First-principles data

Crystal & Symmetry & System & Method & Result & experiment \\
\hline
Y4Fe3B6 & C2/m & (110) surface, ending in half a plane of B over Y, Y, 2 B and Fe & DFT-r2SCAN & Δz of surface B (positive away from the slab center) -0.16 Å & - \\
SiP & P6$_3$/mmc, hexagonal & - & r2SCAN+rVV10 & crystal density 2.39 g cm⁻³; formation energy with respect to competing phases -39 meV/atom; E$_{coh}$ per atom 4.35 eV/atom & SiP (Cmc21): density 2.4 g/cm³ (powder) \\